{"compound": "NiCoP4O12", "space_group": "C2/c", "system": "at 300 K", "method": "r2SCAN+U", "κL [W/(m K)]": 1.9, "isotopically pure κph [W/(m K)]": 1.9, "lattice contribution to the thermal conductivity with 100 nm grains [W/(m K)]": 1.6, "lattice thermal diffusivity αL [mm²/s]": 0.84, "volumetric specific heat at constant volume [MJ/(m³ K)]": 2.24}
{"compound": "Rb2NaAlAs2", "space_group": "Ibam", "system": "at 300 K", "method": "r2SCAN+rVV10", "κL [W/(m K)]": 2.1, "isotopically pure κph [W/(m K)]": 2.1, "lattice contribution to the thermal conductivity with 100 nm grains [W/(m K)]": 1.5, "lattice thermal diffusivity αL [mm²/s]": 1.5, "volumetric specific heat at constant volume [MJ/(m³ K)]": 1.39, "anharmonic phonon linewidth as a percentage of phonon frequency (weighted by heat capacity)": 1.8}
{"compound": "CsCu3S2", "space_group": "P-3m1", "system": "at 300 K", "method": "r2SCAN+rVV10", "κL [W/(m K)]": 1.9, "isotopically pure κph [W/(m K)]": 1.9, "lattice contribution to the thermal conductivity with 100 nm grains [W/(m K)]": 1.7, "lattice thermal diffusivity αL [mm²/s]": 1.3, "volumetric specific heat at constant volume [MJ/(m³ K)]": 1.46, "anharmonic phonon linewidth as a percentage of phonon frequency (weighted by heat capacity)": 4.1}
{"compound": "orthorhombic barium indium oxide", "system": "at 600 K", "method": "r²SCAN", "phononic part of the thermal conductivity for heat flow along the crystallographic a axis [W/(m K)]": 1.6, "lattice thermal conductivity κl in the b direction [W/(m K)]": 1.5, "lattice thermal conductivity κl in the c direction [W/(m K)]": 1.6}
{"compound": "SnIrSe", "space_group": "P2_1/c, no. 14", "system": "at 300 K", "method": "r²SCAN", "κL [W/(m K)]": 14, "isotopically pure κph [W/(m K)]": 14, "lattice contribution to the thermal conductivity with 100 nm grains [W/(m K)]": 6.6, "lattice thermal diffusivity αL [mm²/s]": 7.3, "volumetric specific heat at constant volume [MJ/(m³ K)]": 1.93, "anharmonic phonon linewidth as a percentage of phonon frequency (weighted by heat capacity)": 0.44}
{"compound": "yttrium oxyorthogermanate", "space_group": "Pnma, no. 62", "system": "at 600 K", "method": "r²SCAN", "phononic part of the thermal conductivity for heat flow along the crystallographic a axis [W/(m K)]": 3.7, "lattice thermal conductivity κl in the b direction [W/(m K)]": 6.1, "lattice thermal conductivity κl in the c direction [W/(m K)]": 3.6}
{"compound": "CuGa5Se8", "space_group": "P-42m, no. 111", "system": "at 300 K", "method": "r²SCAN", "κL [W/(m K)]": 6.5, "isotopically pure κph [W/(m K)]": 6.6, "lattice contribution to the thermal conductivity with 100 nm grains [W/(m K)]": 3.4, "lattice thermal diffusivity αL [mm²/s]": 4.0, "volumetric specific heat at constant volume [MJ/(m³ K)]": 1.64, "anharmonic phonon linewidth as a percentage of phonon frequency (weighted by heat capacity)": 0.95}
{"compound": "SrVTeO6", "space_group": "P-31c, no. 163", "system": "at 300 K", "method": "r²SCAN", "phononic part of the thermal conductivity for heat flow along the crystallographic a axis [W/(m K)]": 3.9, "lattice thermal conductivity κl in the b direction [W/(m K)]": 3.9, "lattice thermal conductivity κl in the c direction [W/(m K)]": 2.6}